Simulation summary

r²SCAN predicts that BaMg<sub>9</sub>In<sub>3</sub> (C2/m) has a cell volume V (Z = 2) of 648.4 Å³.